crystal & space group & theory & DOS at the Fermi level [per eV per atom] \\
\hline
Heusler MnNi2Sb & - & r2SCAN meta-GGA & 0.51 \\
Ca2Pd4GeSb3 & P-4m2 & r2SCAN meta-GGA & 0.50 \\